r2SCAN run on rhombohedral Li₃Al₂ [#166] finished: interband ε2 (0.5 eV) = 2.6, interband ε2 (0.75 eV) = 0.89, interband ε2 (1 eV) = 0.78, interband ε2 (1.25 eV) = 1.9, interband ε2 (1.5 eV) = 6.2, interband ε2 (2 eV) = 23
r2SCAN run on Sc6RuCu5 [Cmmm] finished: interband ε2 (0.5 eV) = 73, interband ε2 (0.75 eV) = 28, interband ε2 (1 eV) = 13, interband ε2 (1.25 eV) = 8.3, interband ε2 (1.5 eV) = 6.6, interband ε2 (2 eV) = 11
r2SCAN run on tetragonal BaIn₆ [#125] finished: interband ε2 (3 eV) = 14, interband ε2 (5 eV) = 3.2
r2SCAN run on AgAl5 [Pmmm] finished: interband ε2 (3 eV) = 11, interband ε2 (5 eV) = 2.0
r2SCAN run on tetragonal Fe₆CoAl [#123] finished: interband ε2 (0.5 eV) = 66, interband ε2 (0.75 eV) = 40, interband ε2 (1 eV) = 37, interband ε2 (1.25 eV) = 28, interband ε2 (1.5 eV) = 26, interband ε2 (2 eV) = 18
r2SCAN run on cubic Nb₆PdPt [#200] finished: interband ε2 (3 eV) = 17, interband ε2 (5 eV) = 12
r2SCAN run on hexagonal GdCo₄B [#191] finished: interband ε2 (0.5 eV) = 84, interband ε2 (0.75 eV) = 53, interband ε2 (1 eV) = 42, interband ε2 (1.25 eV) = 32, interband ε2 (1.5 eV) = 28, interband ε2 (2 eV) = 23
r2SCAN run on tetragonal Sc₆InAl [#123] finished: interband ε2 (3 eV) = 8.3, interband ε2 (5 eV) = 6.0
r2SCAN run on monoclinic Y₄PtPS₂ [#10] finished: interband ε2 (0.5 eV) = 49, interband ε2 (0.75 eV) = 30, interband ε2 (1 eV) = 15, interband ε2 (1.25 eV) = 7.3, interband ε2 (1.5 eV) = 6.3, interband ε2 (2 eV) = 3.6
r2SCAN run on monoclinic TaNb₂C₃ [#12] finished: interband ε2 (0.5 eV) = 43, interband ε2 (0.75 eV) = 30, interband ε2 (1 eV) = 13, interband ε2 (1.25 eV) = 9.3, interband ε2 (1.5 eV) = 9.2, interband ε2 (2 eV) = 9.0
r2SCAN run on tetragonal ScCoRh₂C [#123] finished: interband ε2 (3 eV) = 17, interband ε2 (5 eV) = 7.6
r2SCAN run on CaZr3N4 [P63/mmc] finished: interband ε2 (0.5 eV) = 10, interband ε2 (0.75 eV) = 3.6, interband ε2 (1 eV) = 27, interband ε2 (1.25 eV) = 19, interband ε2 (1.5 eV) = 14, interband ε2 (2 eV) = 1.9
r2SCAN run on monoclinic La₃Ga₂Si₄ [#12] finished: interband ε2 (0.5 eV) = 57, interband ε2 (0.75 eV) = 37, interband ε2 (1 eV) = 27, interband ε2 (1.25 eV) = 26, interband ε2 (1.5 eV) = 23, interband ε2 (2 eV) = 16
r2SCAN run on monoclinic ScZn₄Al [#12] finished: interband ε2 (3 eV) = 19, interband ε2 (5 eV) = 7.4
r2SCAN run on SrPd4GaSn2 [R-3m] finished: interband ε2 (0.5 eV) = 33, interband ε2 (0.75 eV) = 19, interband ε2 (1 eV) = 17, interband ε2 (1.25 eV) = 15, interband ε2 (1.5 eV) = 14, interband ε2 (2 eV) = 11
r2SCAN run on tetragonal BaYMn₂S₅ [#123] finished: interband ε2 (0.5 eV) = 0.00, interband ε2 (0.75 eV) = 0.05, interband ε2 (1 eV) = 0.21, interband ε2 (1.25 eV) = 0.39, interband ε2 (1.5 eV) = 0.50, interband ε2 (2 eV) = 1.4
r2SCAN run on orthorhombic Hf₃TiIn [#63] finished: interband ε2 (0.5 eV) = 75, interband ε2 (0.75 eV) = 52, interband ε2 (1 eV) = 44, interband ε2 (1.25 eV) = 35, interband ε2 (1.5 eV) = 31, interband ε2 (2 eV) = 21
r2SCAN run on hexagonal CaCu₃Al₂ [#191] finished: interband ε2 (3 eV) = 6.7, interband ε2 (5 eV) = 6.5
r2SCAN run on orthorhombic Mg₈CuIn₂ [#71] finished: interband ε2 (3 eV) = 7.4, interband ε2 (5 eV) = 1.5
r2SCAN run on orthorhombic Sr₂IrPdIn₄ [#38] finished: interband ε2 (3 eV) = 11, interband ε2 (5 eV) = 4.6
r2SCAN run on tetragonal Y₅MgIn₄ [#123] finished: interband ε2 (0.5 eV) = 14, interband ε2 (0.75 eV) = 15, interband ε2 (1 eV) = 41, interband ε2 (1.25 eV) = 42, interband ε2 (1.5 eV) = 35, interband ε2 (2 eV) = 24
r2SCAN run on AmP [Fm-3m] finished: interband ε2 (0.5 eV) = 20, interband ε2 (0.75 eV) = 14, interband ε2 (1 eV) = 7.3, interband ε2 (1.25 eV) = 6.2, interband ε2 (1.5 eV) = 7.6, interband ε2 (2 eV) = 8.3
r2SCAN run on orthorhombic Dy₃Pt₂Ga₉ [#71] finished: interband ε2 (3 eV) = 18, interband ε2 (5 eV) = 9.3
r²SCAN+rVV10 run on Tl3Ag2PaSe6 [C2/m] finished: interband ε2 (3 eV) = 7.8, interband ε2 (5 eV) = 11
r²SCAN+rVV10 run on Ba2TeSe3 [Immm] finished: interband ε2 (0.5 eV) = 0.01, interband ε2 (0.75 eV) = 0.03, interband ε2 (1 eV) = 0.19, interband ε2 (1.25 eV) = 0.34, interband ε2 (1.5 eV) = 1.3, interband ε2 (2 eV) = 1.1
r2SCAN run on monoclinic Sr₄PdAg₂ [#12] finished: interband ε2 (0.5 eV) = 54, interband ε2 (0.75 eV) = 37, interband ε2 (1 eV) = 30, interband ε2 (1.25 eV) = 23, interband ε2 (1.5 eV) = 16, interband ε2 (2 eV) = 8.1
r2SCAN run on BaIn2Ga4 [Immm] finished: interband ε2 (0.5 eV) = 24, interband ε2 (0.75 eV) = 23, interband ε2 (1 eV) = 35, interband ε2 (1.25 eV) = 40, interband ε2 (1.5 eV) = 35, interband ε2 (2 eV) = 33
r2SCAN run on hexagonal PtSi [#194] finished: interband ε2 (0.5 eV) = 11, interband ε2 (0.75 eV) = 12, interband ε2 (1 eV) = 12, interband ε2 (1.25 eV) = 12, interband ε2 (1.5 eV) = 12, interband ε2 (2 eV) = 15
r2SCAN run on tetragonal Ca₆AgZn [#139] finished: interband ε2 (0.5 eV) = 46, interband ε2 (0.75 eV) = 25, interband ε2 (1 eV) = 17, interband ε2 (1.25 eV) = 15, interband ε2 (1.5 eV) = 9.8, interband ε2 (2 eV) = 3.6
r2SCAN run on tetragonal SrMg₂PtAu [#107] finished: interband ε2 (0.5 eV) = 32, interband ε2 (0.75 eV) = 43, interband ε2 (1 eV) = 37, interband ε2 (1.25 eV) = 20, interband ε2 (1.5 eV) = 14, interband ε2 (2 eV) = 13
r2SCAN run on rhombohedral YScMg₂Au₄ [#166] finished: interband ε2 (0.5 eV) = 102, interband ε2 (0.75 eV) = 37, interband ε2 (1 eV) = 18, interband ε2 (1.25 eV) = 11, interband ε2 (1.5 eV) = 7.3, interband ε2 (2 eV) = 5.6
r2SCAN run on monoclinic MgNbPd₄ [#12] finished: interband ε2 (0.5 eV) = 72, interband ε2 (0.75 eV) = 57, interband ε2 (1 eV) = 36, interband ε2 (1.25 eV) = 24, interband ε2 (1.5 eV) = 22, interband ε2 (2 eV) = 24